Compound, Space group, System, Functional, Remark, Result
Ba(OH)Br·4H2O, P-1, -, DFT-r2SCAN, -, r2SCAN band gap without spin-orbit coupling 4.91 eV
Ta6C5, C2/m, -, DFT-r2SCAN, -, maximum ρλ over the transport axes 21.9 ×10⁻¹⁶ Ω m²
Ag3PO4 (silver phosphate), I-42m, -, r2SCANh, -, calculated electronic band gap 1.3 eV
SiAsTe3, R-3, -, a fit to the RPA's screening (on r2SCAN's bands), -, range-separation parameter 1.17 Å⁻¹
nickel orthosilicate spinel, -, temperature: 300, DFT-HSE06, without scattering by spins, "κL along the highest-κL direction (BTE, HSE06, 300 K) 25.95 W/mK; κL,avg (300 K, isotopically pure, BTE, HSE06) 26.59 W/mK; aa component of the lattice thermal conductivity tensor at 300 K (phonon Boltzmann equation, DFT-HSE06) 25.95 W/mK; lattice thermal conductivity κb at 300 K from HSE06 BTE calculations 25.95 W/mK; lattice thermal cond. κ_latt ∥ c (T = 300 K, HSE06, Boltzmann eq.) 25.95 W/mK"
Ti3NiIr2GaAl2, Amm2, iridium-193 Mössbauer spectra, DFT-r2SCAN, -, Ir isomer shift δ (vs. Ir metal) 1.42 mm/s
Rb2MnNp2S6, C2/m, -, r2SCAN+rVV10, -, Rb 4p orbital occupancy per atom 6.0; mean energy of the filled rubidium 4p states measured from the valence band edge -10.80 eV; Mn 3d orbital occupancy per atom 5.3; mean energy of the filled manganese 3d states measured from the valence band edge -2.57 eV; Np 6d orbital occupancy per atom 2.3; Np 5f orbital occupancy per atom 3.9
Sc4Pt2In5, P2/m, -, DFT-r2SCAN, -, color coordinate L* 78; a* (CIELAB colour) 1; b* 5; C* value in CIELAB color space 5
Sr4SbS2, Cmcm, -, DFT-HSE06, -, calculated electronic band gap 0.7 eV
Ca4Rh7Sn6, Im-3m, -, DFT-r2SCAN, -, heat of formation -0.7 eV/atom
SrPdTeO6, P312, -, DFT-r2SCAN, -, m* of holes parallel to the (001) plane 5.6 m_0; mh* (∥ c) 4.1 m_0
yttrium monotelluride/gallium nitride (0001) contact, -, -, DFT-r2SCAN, -, interfacial energy 0.62 J m-2